HSEsol predicts that IrIn4 in Im-3m has a unit cell volume (10 atoms) of 234.9 Å³. r2SCAN+rVV10 gives orthorhombic As3 Ge3 K2 in Pnnm, orthorhombic a unit-cell volume of 865.0 Å³ and a number of formula units Z of 4.